Simulation summary

Ir2 La1 Nb1 Ta1 in F222 by DFT-r2SCAN => mean atomic volume 21 Å³ per atom
Ir1 Ni3 Si5 Ti3 in R3m, +1% biaxial strain in the (0001) plane by DFT-PBEsol => mean atomic volume 15 Å³ per atom
In1 Lu1 Se2 in R-3m by DFT-HSE06 => mean atomic volume 28 Å³ per atom
Ag1 Au1 Co2 Sn4 in C2/m by DFT-HSE06 => mean atomic volume 19 Å³ per atom